| Crystal | Space group | Functional | Lowest optical phonon at the zone centre (negative if imaginary) [cm⁻¹] |
|---|---|---|---|
| YOs2Al2B | P4/mmm | r²SCAN | 69.03 |